DFT results

α-quartz SiO₂, pair made of substitutional C on the O site and H in an interstitial position (C_O–Hᵢ) by HSE -> net spin moment at charge +1 0 μB, net spin moment at charge 0 1 μB, net spin moment at charge -1 0 μB
monoclinic HfO₂ (space group P2₁/c), pair made of substitutional Si on the Hf site and substitutional W on the Hf site (Si_Hf–W_Hf) by HSE -> net spin moment at charge +3 1 μB, net spin moment at charge +2 0 μB, net spin moment at charge +1 1 μB, net spin moment at charge 0 2 μB, net spin moment at charge -1 1 μB, net spin moment at charge -2 2 μB
theta-Al₂O₃, pair made of a missing Al atom and H in an interstitial position (V_Al–Hᵢ) by HSE -> net spin moment at charge 0 2 μB, net spin moment at charge -1 1 μB, net spin moment at charge -2 0 μB
HfZrO₄ (space group Pc), substitutional Ga on the Hf site (Ga_Hf), chemically ordered alloy by HSE (remark: some electrons of Ga_Hf(-3) may be the host's own; the host may rearrange around Ga_Hf(-3)) -> net spin moment at charge -3 0 μB